{"formula": "Al2Ge2O7", "sg": "#15", "xc": "DFT-r2SCAN", "ΔE_f [eV/atom]": -2.44}
{"formula": "Ag3TeSe", "sg": "#155", "xc": "DFT-HSE06", "bandgap calculated with spin–orbit coupling (SOC) [eV]": 0.00}
{"formula": "NiAs-type CrSe", "sg": "P63/mmc", "xc": "DFT-r2SCAN", "Cr-projected ⟨ω_ph⟩ [cm-1]": 155, "Se-projected ⟨ω_ph⟩ [cm-1]": 130}
{"formula": "Ca2La3Sn3", "sg": "#193", "xc": "DFT-r2SCAN", "hull distance [meV atom⁻¹]": 0.0, "cohesive energy (E_coh) [eV/atom]": 4.06, "crystal density [g/cm3]": 5.28, "formation energy E_f calculated with spin–orbit coupling (SOC) [eV/atom]": -0.848}
{"formula": "RuSi4P4", "sg": "#1", "case": "600 K", "xc": "DFT-r2SCAN", "phonon frequency below which 50% of the heat is carried for a grain size of 100 nm [cm-1]": 119, "phonon frequency below which 90% of the heat is carried for a grain size of 100 nm [cm-1]": 211}
{"formula": "MgLa2Co2", "sg": "Immm", "case": "(010) surface, 8.6 Å film", "xc": "rMS-RPBEl", "calculated band gap E_g [eV]": 0.00}
{"formula": "HfZrNiS4", "sg": "Cm", "xc": "HISS", "calculated band gap E_g [eV]": 1.18}
{"formula": "TlFeMo2O8", "sg": "#62", "xc": "r²SCAN+U", "total magnetic moment per atom [μ_B/atom]": 0.00}
{"formula": "Fe4Al3GaGe4", "sg": "I4mm", "xc": "DFT-PBEsol", "lowest zone-center optical phonon frequency (negative if imaginary) [cm-1]": 124.9}
{"formula": "Ta2Ru5As", "sg": "#55", "xc": "DFT-r2SCAN", "magnitude of the As quadrupole coupling constant [MHz]": 80.1, "highest As NQR frequency [MHz]": 42.1}
{"formula": "Ba2HfO4", "sg": "#139", "xc": "DFT-r2SCAN", "crystal density [g/cm3]": 7.34, "E_hull (compound itself excluded from the hull) [meV atom⁻¹]": -10, "cohesive energy (E_coh) [eV/atom]": 6.54}
{"formula": "GaS", "sg": "P-6m2", "case": "at 300 K", "xc": "r²SCAN+rVV10", "100 × F_cubic/F_harmonic at classical thermal displacements": 16, "percent 4-phonon contribution to τ⁻¹ of heat-carrying phonons": 11, "percentage of κ_lat carried by phonon coherences": 0.00}
{"formula": "Y12Cu5Bi", "sg": "Immm", "xc": "DFT-HSE06", "calculated band gap E_g [eV]": 0.00}
{"formula": "lithium bismuthate", "sg": "#56", "measured": "optical gap = 1.7 eV (diffuse reflectance), optical gap = 1.63 eV (diffuse reflectance)", "xc": "DFT-HSE06", "calculated minimum direct energy gap [eV]": 1.60, "bandgap calculated with spin–orbit coupling (SOC) [eV]": 1.64, "calculated min. direct gap (incl. SOC) [eV]": 1.64}
{"formula": "Ta8Nb3", "sg": "#12", "xc": "vdW-DF-cx", "mean density of states in a window of roughly ±0.4 eV centred on E_F [states/eV per atom]": 1.360}
{"formula": "BiAsSe", "sg": "#62", "case": "600 K", "xc": "r²SCAN+rVV10", "lattice thermal conductivity along the a axis [W m-1 K-1]": 0.79, "κ_lat (b axis) [W m-1 K-1]": 2.1, "κ_L,c [W m-1 K-1]": 0.60}